DFT results

When Ag2RhHfO5 (P2_1) is calculated with r2SCAN, the net moment is 0.0 μB per atom.
We ran PBEsol on the (01-12) surface of Ti3MoGa2 (P-3m1) and found that its surface energy is 2.3 J/m².
We ran r2SCAN on Ir3Ge7 (Im-3m) (at a temperature of 600 K) (remark: metallic, and in good metals electrons carry most of the heat; the lattice part leaves out scattering by electrons, so may be too high) and found that its lattice thermal conductivity is 3.6 W/(m K), its isotopically pure lattice thermal conductivity is 3.6 W/(m K), its lattice thermal conductivity in 100 nm grains is 2.6 W/(m K), its lattice thermal diffusivity is 1.5 mm²/s, its isochoric heat capacity is 2.47 MJ/(m³ K) and its heat capacity weighted anharmonic linewidth percent of frequency is 2.2.
When NaSr3Br7 (Cmcm) is calculated with r2SCAN+rVV10, the energy above hull is 63 meV/atom, the cohesive energy is 3.82 eV/atom and the density is 3.77 g/cm³.
When the point defect Al_Zn in ordered ZnSnAs1.5P0.5 (C2) (defect formation energy minimized over growth conditions) is calculated with r2SCAN+rVV10 with HSE06 band edges, the formation energy with Fermi level at valence band top (charge +1) is -0.18 eV and the formation energy with Fermi level at valence band top (charge 0) is 0.78 eV.
We ran r2SCAN on monoclinic Ga2S3 (Cc) (remark: signs depend on the cell's orientation) and found that its ions' part of the Pockels coefficient (r33) is 1.71 pm/V, its ions' part of the Pockels coefficient (r13) is -1.64 pm/V, its ions' part of the Pockels coefficient (r51) is -0.45 pm/V, its ions' part of the Pockels coefficient (r23) is -0.40 pm/V, its ions' part of the Pockels coefficient (r42) is -0.36 pm/V and its ions' part of the Pockels coefficient (r31) is -0.99 pm/V.
When an Y2C(10-14)/GeAsSe(001) junction is calculated with r2SCAN+rVV10 (remark: this method failed a lab check: work of separation), the work of separation is 2.16 J/m².
We ran Meep, on r2SCAN+rVV10 on BaRhPb (C2/m) and found that its wire-grid extinction ratio at 248 nm is 21.2 dB and its wire-grid transmittance at 248 nm is 43 %.
We ran r2SCAN on K2NaUF6 (Fm-3m) and found that its largest spin moment on one atom is 2.740 μB.
When Ba2CuOsO6 (I4/mmm) is calculated with r2SCAN+U, the states at the Fermi level is 0.58 per eV per atom.
When C9H11BO4 (P-1) is calculated with r2SCAN+rVV10, the elastic constant (C24) is -10.9 GPa, the elastic constant (C25) is 5.8 GPa, the elastic constant (C26) is -2.1 GPa, the elastic constant (C34) is -6.9 GPa, the elastic constant (C35) is 3.2 GPa and the elastic constant (C36) is -4.2 GPa.
When Sr2AgF8 (Immm) is calculated with r2SCAN, the largest spin moment within a sphere is 0.46 μB.
We ran r2SCAN on a neutral Ni vacancy in VNiSi (Pnma) (Ni-rich) and found that its unrelaxed formation energy is 2.48 eV and its change of net moment is 0.2 μB.
We ran r2SCAN+U on NiPtO4 (Cmmm) and found that its states at Fermi level with spin-orbit coupling is 0.14 per eV per atom.
We ran r2SCAN on SrLa4In5 (P4/mmm) and found that its electrons per atom (filled shells, La 5d) is 2.2, its band centre from the Fermi level (filled shells, La 5d) is -1.84 eV, its electrons per atom (filled shells, La 4f) is 0.1, its band centre from the Fermi level (filled shells, La 4f) is -1.02 eV, its electrons per atom (filled shells, In 5s) is 1.3 and its band centre from the Fermi level (filled shells, In 5s) is -5.37 eV.
When ordered GeS0.5Se0.5 (R-3m) is calculated with TASK (remark: doubtful: the gap is so narrow that the bands may be inverted), the hole mass (harmonic mean over directions) is 0.025 m_e.